DFT results

compound & symmetry & functional & result \\
\hline
CaIn & Pm-3m & r2SCAN meta-GGA & bulk modulus 38 GPa \\
Co3TiS5 & P-3m1 & r2SCAN+rVV10 & ρ_calc 4.78 g cm⁻³; formation energy ΔE_cp relative to the most competing phases 26 meV per atom; cohesive energy 4.75 eV atom⁻¹; N(E_F) 0.21 per eV per atom \\
Sc3Cu6Ga5 & C2/m & r2SCAN meta-GGA & cell parameter a 12.55 angstrom; b-axis length 8.596 angstrom; unit-cell parameter c 4.154 angstrom \\
WMo3 & Fm-3m & r2SCAN meta-GGA & density of states at the Fermi level 0.53 per eV per atom \\